[BEEF-vdW] intermetallic Ru9Ni (P-6m2): volume = 14 A^3/atom
[r²SCAN] scandium monotelluride (P6_3/mmc): RMS Fermi velocity vF,rms = 2.87 10⁵ m/s, Drude plasma frequency for E ∥ a = 2.53 eV, plasma energy along the b direction = 2.53 eV, unscreened plasma frequency along c = 1.74 eV
[r2SCAN+rVV10] Pu2OSeBr2 (Pmc21): hole mass mh along the layers = 9.1 m₀, density of states effective mass of holes = 9.8 m₀, hole effective density of states (Nv) at 300 K = 7.7e+20 cm⁻³, energy separation to the next valence band of the same spin = 0.00 eV, energy distance to the opposite-spin VBM = 1.75 eV
[r²SCAN] zirconium iron copper germanide (Zr3Fe3CuGe2) (P-62m): principal component of the electric field gradient at the copper site = -3.44 ×10²¹ V/m², ηQ(Cu) = 0.00, absolute value of the nuclear quadrupole coupling constant of copper = 18.3 MHz, highest-frequency Cu NQR line = 9.15 MHz, principal component of the electric field gradient at the germanium site = -2.62 ×10²¹ V/m², ηQ(Ge) = 0.00
[r2SCAN+rVV10] GeSe on PbI2: E_bind = 12.77 meV/Å², interfacial distance = 3.474 Å, dipole-induced potential step at the interface = 0.09 eV
[r²SCAN] calcium thorium selenide (CaThSe2) (R-3m): net magnetic moment μ = 0.0 μB/atom
[r2SCAN+rVV10] cesium manganese arsenide (CsMnAs) (P4/nmm), at 300 K: phonon frequency at 50% of cumulative κ_lat (grain size 100 nm) = 53 cm^-1, phonon frequency at 90% of cumulative κ_lat (grain size 100 nm) = 123 cm^-1
[r²SCAN] Ti5O7 (C2/m): D_calc = 4.80 g/cm^3, formation energy ΔEcp relative to the most competing phases = 26 meV atom⁻¹, cohesive energy Ec = 6.67 eV per atom, density of states at the Fermi level = 0.43 per eV per atom
[GGA-PBEsol] intermetallic Hg2Zn (P-3m1): lowest zone-centre optic mode frequency (negative when imaginary) = 43.57 cm^-1
[r2SCAN+rVV10] P63/mmc SrCuAs(10-12) on P6322 SrTa4O11(11-20): separation work = 1.41 J/m^2, minimum atom–atom distance between film and substrate = 1.96 Å
[r2SCAN+rVV10 with HSE06 band edges] Ga4HgAs4Se (R3m), Mg on the Ga site (Mg_Ga), site 3a at 0 0 0.19, in the growth that favours it most: defect formation enthalpy with the Fermi energy at midgap = 1.45 eV
[HSE06+SOC] indium(III) telluride (Cc), p-type carriers: Seebeck coefficient (1e+18 cm⁻³ doping, 600 K) = 512 μV/K, Seebeck coefficient (1e+19 cm⁻³ doping, 600 K) = 318 μV/K, Seebeck coefficient (1e+20 cm⁻³ doping, 600 K) = 156 μV/K, Seebeck coefficient (1e+21 cm⁻³ doping, 600 K) = 62 μV/K
[HSE] zinc scandium indium telluride (ZnScInTe3) (Pnma): calculated bandgap = 1.1 eV
[r²SCAN] holmium tin germanide (HoSnGe) (Cmcm): Fermi-level density of states = 0.39 per eV per atom
[r2SCAN+rVV10 with HSE06 band edges] Pm-3m YbHg(110) on C2/m AlNbO4(110) (remark: this method failed a lab check: a barrier's change between two metals on one substrate): n-type barrier height = 0.529 eV, p-type barrier height = 4.59 eV
[r2SCANh] rubidium cobalt fluoride (Pm-3m): heat of formation = -2.8 eV per atom
[r²SCAN] intermetallic La2Mg4NiCu (Amm2): bulk modulus B0 = 51 GPa
[r²SCAN] intermetallic Y2Ru3Rh (R-3m): Re(ε) at 633 nm = -17, imaginary permittivity ε″ at 633 nm = 36
[HSE] Lu2TeS (R-3m): density of states N(E) averaged over approximately EF ± 0.2 eV = 0.229 states/eV per atom, mean magnitude of the group velocity on the Fermi surface = 4.175 10⁵ m/s, G_VRH = 35.29 GPa, VRH-averaged elastic modulus E = 92.72 GPa, elastic stiffness c11 = 126.5 GPa, elastic stiffness c12 = 60.69 GPa
[r2SCAN+rVV10] zinc beryllium telluride (ZnBeTe2) (Cm): average Bader charge of Zn = 0.58 e, average Bader charge of Be = 1.55 e, average Bader charge of Te = -1.06 e
[r2SCAN+U] NiSnO3 (R3c): principal component of the electric field gradient at the oxygen site = 6.07 ×10²¹ V/m², ηQ(O) = 0.63, absolute value of the nuclear quadrupole coupling constant of oxygen = 3.76 MHz, highest-frequency O NQR line = 1.06 MHz
[r2SCAN with HSE06 band edges] SrZn2(AsO4)2 (P21/c), As vacancy, site 4e at 0.45 0.7 0.06, in the growth that favours it most: formation energy (charge +3, Fermi level at VBM) = 2.30 eV, formation energy (charge +2, Fermi level at VBM) = 2.36 eV, formation energy (charge +1, Fermi level at VBM) = 3.97 eV, formation energy (charge 0, Fermi level at VBM) = 6.25 eV, formation energy (charge -1, Fermi level at VBM) = 9.08 eV, formation energy (charge -2, Fermi level at VBM) = 12.53 eV
[HSE] wurtzite GaN (P63mc), Be on Ga's site next to Li on Ga's site (remark: shallow levels aren't counted): lowest stable q = -3 e
[r2SCAN+SOC] CuLaPBr (R-3m): valence-band spin-splitting energy = 0.00 meV, coefficient α of the SOC-induced valence-band spin splitting = 0.00 eV Å, magnitude of the conduction-band spin splitting = 0.00 meV, conduction-band spin-splitting coefficient α = 0.00 eV Å
[r²SCAN] copper magnesium oxide (CuMg2O3) (C2/m), at 300 K: median phonon group velocity (heat-carrying modes, κ_max direction) = 3.9 km/s, κ-weighted median phonon lifetime for transport along the most conductive direction = 14 ps
[r2SCAN with HSE06 band edges] zinc-blende gallium arsenide (F-43m), S on the As site (S_As) (remark: further charges may be stable): E_CBM - E(0/+) = 0.01 eV; vs measured: GaAs (F-43m): defect level below the conduction band 5.87 meV (for S, donor)
[GGA-PBEsol] W2C (Pbcn): heat of formation = -0.1 eV per atom; vs measured: W2C (phase not stated): formation enthalpy -6.3 kcal/mol, or -0.0911 eV/atom (298 K, combustion calorimetry)
[r²SCAN] YCuW2O8 (P2/c): r.m.s. amplitude of vibration of yttrium parallel to the a axis at 298 K = 0.102 Å, rms displacement u_rms of Y along [010] at T = 298 K = 0.098 Å, r.m.s. amplitude of thermal vibration of Y along the c-axis at T = 298 K = 0.085 Å, r.m.s. amplitude of vibration of copper parallel to the a axis at 298 K = 0.095 Å, rms displacement u_rms of Cu along [010] at T = 298 K = 0.163 Å, r.m.s. amplitude of thermal vibration of Cu along the c-axis at T = 298 K = 0.104 Å
[GGA-PBEsol] intermetallic Co3Ni4 (I4/mmm), at 6 GPa: density of states N(E) averaged over approximately EF ± 0.2 eV = 1.056 states/eV per atom, spin polarization P close to the Fermi level = -71.07 %, maximum site-projected spin moment = 1.631 μB
[GGA-PBEsol] KAuP2 (Cm): average distance from the K site to its 3 nearest neighbors = 3.230 Å
[HISS] LiC2O2 (C2/m), +2% biaxial strain in the (010) plane, other dimensions held: lowest zone-centre optic mode frequency (negative when imaginary) = 97.72 cm^-1
[r²SCAN] SrIr2PdGa4 (R-3m): interband imaginary permittivity ε″ at 3 eV = 8.9, interband imaginary permittivity ε″ at 5 eV = 5.2